DFT results

Formula  Space group  Case  Theory  Result
gallium sulfide (GaS)  -  two-dimensional (2D) nanosheet, with the lattice vectors of GaSe  rSCAN  min. optical phonon freq. at Γ (imag. as negative) 72.35 cm^-1
Ga2AlNP2  Imm2  -  SevenNet-l3i5 (machine-learned potential)  min. optical phonon freq. at Γ (imag. as negative) 84.81 cm^-1
gallium indium phosphide (GaIn2P3)  I-4m2  -  PBEsol  min. optical phonon freq. at Γ (imag. as negative) 61.57 cm^-1; lattice thermal conductivity at 300 K, averaged over x, y and z 36.82 W/m-K; basal-plane (⊥ c) lattice thermal conductivity at T = 300 K 41.59 W/m-K; average lattice thermal conductivity of the isotopically pure crystal at 300 K 37.67 W/m-K
intermetallic SrAl4  I4/mmm  with the lattice vectors of SrGa4  r²SCAN  min. optical phonon freq. at Γ (imag. as negative) 40.10 cm^-1
Hf2ZrS2Se4  -  two-dimensional (2D) nanosheet, in-plane uniaxial ε = +2.25%, ⊥ shortest lattice translation, other dimensions kept constant  r²SCAN  min. optical phonon freq. at Γ (imag. as negative) 53.29 cm^-1
TiMoC  R3m  -  PBEsol  min. optical phonon freq. at Γ (imag. as negative) 220.5 cm^-1
C15 ScAl2  Fd-3m  -  PBE  min. optical phonon freq. at Γ (imag. as negative) 157.4 cm^-1
delafossite AgInO2  R-3m  at 5 GPa  PBEsol  min. optical phonon freq. at Γ (imag. as negative) 81.36 cm^-1; lattice thermal conductivity at 300 K, averaged over x, y and z 21.28 W/m-K; basal-plane (⊥ c) lattice thermal conductivity at T = 300 K 19.83 W/m-K; lattice thermal conductivity κL along c at 300 K 24.19 W/m-K; average lattice thermal conductivity of the isotopically pure crystal at 300 K 21.39 W/m-K